{"compound": "VSb(SeO3)4", "space_group": "No. 14", "method": "DFT (r2SCAN)", "magnitude of CQ(Sb) [MHz]": 66.6, "highest NQR transition frequency for Sb [MHz]": 19.6}
{"compound": "Na3HF2", "space_group": "Immm", "system": "-0.8% uniaxial strain along [001]", "method": "DFT-PBEsol", "lowest ω_opt(Γ) (< 0 if imaginary) [1/cm]": 152.3, "mean electronic dielectric constant ε∞": 2.231, "isotropically averaged refractive index n(λ → ∞)": 1.494}
{"compound": "silicon(IV) oxide", "space_group": "No. 12", "method": "hybrid DFT (HSE06)", "theoretical bandgap energy [eV]": 7.38, "expt.": "SiO2 (phase not stated): band gap 9.0 eV (indirect)"}
{"compound": "C7H7LiO4", "space_group": "No. 14", "method": "r2SCAN+rVV10", "E_f [eV atom⁻¹]": -0.65}
{"compound": "TiNiSi2 (titanium nickel silicide)", "space_group": "No. 31", "method": "hybrid DFT (HSE06)", "density of states within about 0.2 eV of the Fermi energy [states/eV per atom]": 0.245}
{"compound": "Hg3ZnSe4 (mercury zinc selenide)", "space_group": "No. 38", "system": "2 GPa", "method": "DFT (r2SCAN)", "volume [Å3/atom]": 26.8}
{"compound": "Hf(0001) (P6_3/mmc) grown on BaSnO3(110) (Pm-3m), coincidence cell 2", "method": "r2SCAN+rVV10", "remark": "this method failed a lab check: work of separation", "ideal work of separation (W_sep) [J/m²]": 4.64}
{"compound": "Ca2NiIrO6", "space_group": "C2/m", "method": "r2SCAN+U", "B/G ratio": 2.83, "longitudinal sound velocity vL [km/s]": 6.06, "vt [km/s]": 2.97, "average sound velocity [km/s]": 3.34, "T_Debye [K]": 441, "minimum lattice thermal conductivity κ_min [W/m-K]": 1.3}
{"compound": "Hf-Zr-Al compound Hf3Zr3Al2", "space_group": "No. 155", "method": "DFT (r2SCAN)", "⟨V_Bader⟩(Hf) [Å3]": 20.7, "⟨V_Bader⟩(Zr) [Å3]": 18.9, "⟨V_Bader⟩(Al) [Å3]": 24.2}
{"compound": "Rh2SnSb", "space_group": "Pmn21", "method": "DFT (r2SCAN)", "interband contribution to ε2 at 0.5 eV": 5.7, "interband contribution to ε2 at 0.75 eV": 14, "interband contribution to ε2 at 1 eV": 22, "interband contribution to ε2 at 1.25 eV": 24, "interband contribution to ε2 at 1.5 eV": 25, "interband contribution to ε2 at 2 eV": 21}
{"compound": "AgCuSe", "space_group": "Cm", "method": "DFT (r2SCAN)", "CBM effective mass [m_0]": 0.29}
{"compound": "bilayer with MoSe2 on top of phosphorene", "method": "HSE06 with r2SCAN's spin-orbit shift", "theoretical band gap Eg of the bottom layer [eV]": 1.554, "theoretical band gap Eg of the top layer [eV]": 1.795}
{"compound": "Ba4LaRu3O12 (barium lanthanum ruthenium oxide)", "space_group": "No. 8", "method": "DFT (r2SCAN)", "electron occupation of the 4d subshell per ruthenium atom": 5.8, "mean energy of the filled ruthenium 4d states measured from the valence band edge [eV]": -4.30, "electron occupation of the 2p subshell per oxygen atom": 4.9, "mean energy of the filled oxygen 2p states measured from the valence band edge [eV]": -3.61}
{"compound": "Dy2Mo2O7 (dysprosium molybdenum oxide)", "space_group": "No. 88", "method": "r2SCAN+U", "elastic stiffness C16 [GPa]": -1.0}
{"compound": "Ba7Sn(BO3)6", "space_group": "R-3", "method": "DFT (r2SCAN)", "electron occupation of the 5p subshell per barium atom": 5.9, "mean energy of the filled barium 5p states measured from the valence band edge [eV]": -10.44, "electron occupation of the 5s subshell per tin atom": 0.7, "mean energy of the filled tin 5s states measured from the valence band edge [eV]": -7.66, "electron occupation of the 5p subshell per tin atom": 1.0, "mean energy of the filled tin 5p states measured from the valence band edge [eV]": -5.21}
{"compound": "LaNiRhSbAs", "space_group": "No. 129", "method": "DFT (r2SCAN)", "saturation magnetic polarisation Js [T]": 0.028, "spin polarisation at the Fermi level [%]": 32}
{"compound": "indium monobismuthide", "space_group": "No. 129", "system": "positive charge carriers (holes)", "method": "HSE06+SOC", "Seebeck coefficient α for a doping density of 1e+18/cm³ at room temperature [μV K⁻¹]": 35, "Seebeck coefficient α for a doping density of 1e+19/cm³ at room temperature [μV K⁻¹]": 35, "Seebeck coefficient α for a doping density of 1e+20/cm³ at room temperature [μV K⁻¹]": 33, "Seebeck coefficient α for a doping density of 1e+21/cm³ at room temperature [μV K⁻¹]": 20}
{"compound": "Fe(TeO3)F", "space_group": "P21/c", "method": "r2SCAN+U", "lattice vibrational free energy at 50 K [meV atom⁻¹]": 62, "lattice vibrational free energy at 100 K [meV atom⁻¹]": 60, "lattice vibrational free energy at 200 K [meV atom⁻¹]": 50, "lattice vibrational free energy at 298 K [meV atom⁻¹]": 32, "lattice vibrational free energy at 600 K [meV atom⁻¹]": -60, "lattice vibrational free energy at 1000 K [meV atom⁻¹]": -239}
{"compound": "TlInCl6 (thallium indium chloride)", "space_group": "No. 5", "system": "biaxially strained by -2.4% in the (001) plane", "method": "rev-vdW-DF2", "CBM effective mass [m_0]": 0.65}
{"compound": "a-Zn0.73Mg0.27O", "method": "r2SCAN+rVV10", "remark": "a learned potential made the glass", "density (d) [g cm⁻³]": 4.795, "modulus of elasticity [GPa]": 95.647, "average cation coordination number": 4.103, "average bond distance [angstrom]": 1.981, "E_form [eV atom⁻¹]": -1.865}
{"compound": "Ir3Ga7", "space_group": "Im-3m", "method": "DFT (r2SCAN)", "wavelength of the reflectance dip [nm]": 550, "reflectance at the local minimum of the reflection spectrum [%]": 28}
{"compound": "Ce-Ru-Al compound CeRu2Al10", "space_group": "No. 63", "method": "DFT (r2SCAN)", "reflectivity (450 nm) [%]": 55, "reflectivity (550 nm) [%]": 57, "reflectivity (633 nm) [%]": 56, "reflectivity (650 nm) [%]": 56}
{"compound": "Na4Tl3CoO8 (sodium thallium cobalt oxide)", "space_group": "No. 166", "method": "r2SCAN shifted to the HSE06 gap", "index of refraction at 589 nm for light polarized perpendicular to the c-axis": 2.38, "nc(589 nm)": 2.10}
{"compound": "amorphous hafnium zirconium yttrium oxynitride (Zr/(Hf+Zr+Y) = 0.17, Y/(Hf+Zr+Y) = 0.07, N/(N+O) = 0.47)", "method": "r2SCAN+rVV10", "remark": "a learned potential made the glass", "density (d) [g cm⁻³]": 8.957, "modulus of elasticity [GPa]": 160.147, "average cation coordination number": 5.926, "average bond distance [angstrom]": 2.155, "E_form [eV atom⁻¹]": -2.753}
{"compound": "C12H12BrP", "space_group": "No. 12", "method": "r2SCAN+rVV10", "electron occupation of the 2p subshell per carbon atom": 3.1, "electron occupation of the 1s subshell per hydrogen atom": 0.7, "mean energy of the filled hydrogen 1s states measured from the valence band edge [eV]": -5.67, "electron occupation of the 3p subshell per phosphorus atom": 2.8, "electron occupation of the 4p subshell per bromine atom": 5.7, "mean energy of the filled bromine 4p states measured from the valence band edge [eV]": -0.26}
{"compound": "MgGa2S4", "space_group": "C2/c", "method": "DFT (r2SCAN)", "energy above the convex hull [meV atom⁻¹]": 0.0, "E_coh per atom [eV atom⁻¹]": 3.83, "theoretical density [g cm⁻³]": 3.29}
{"compound": "Mg6Pd2Cu", "space_group": "P-3m1", "method": "DFT (r2SCAN)", "E_f [eV atom⁻¹]": -0.34}
{"compound": "Ti-Ta-Re compound Ti6TaRe2", "space_group": "No. 12", "system": "(11-3) surface", "method": "DFT (r2SCAN)", "specific surface energy [J/m²]": 2.37}
{"compound": "Cu2MoS4", "space_group": "P-42m", "method": "r2SCAN and r2SCAN+rVV10", "no": 2.687, "refractive index for light polarized along the c axis": 2.170}
{"compound": "a-Hf–O (33.3 at.% Hf and 66.7 at.% O)", "system": "Ru_i, site-averaged", "method": "hybrid DFT (HSE06)", "remark": "this method missed its lab check; a learned potential made the glass", "vertical level position in the gap measured from EV, charge change +4 to +3 [eV]": 2.44, "vertical trap depth below the conduction band edge for q = +4 → +3 [eV]": 3.18, "vertical level position in the gap measured from EV, charge change +3 to +4 [eV]": 0.26, "vertical trap depth below the conduction band edge for q = +3 → +4 [eV]": 5.36, "vertical level position in the gap measured from EV, charge change +3 to +2 [eV]": 3.02, "vertical trap depth below the conduction band edge for q = +3 → +2 [eV]": 2.59}
{"compound": "Rb2NaZnAs2 (rubidium sodium zinc arsenide)", "space_group": "No. 72", "method": "hybrid DFT (HSE06)", "maximum absolute local magnetic moment on As (atomic-sphere integration) [Bohr magnetons]": 0.24}
{"compound": "Ca3ZnO4 (calcium zinc oxide)", "space_group": "No. 31", "method": "DFT (r2SCAN)", "electron polaron coupling constant α": 1.81, "electron polaron binding energy Ep [meV]": 122, "effective mass of the electron polaron [m_0]": 0.60, "Fröhlich coupling constant α for holes": 5.48, "polaron binding energy for holes [meV]": 396, "mean energy of the longitudinal polar phonons [meV]": 66}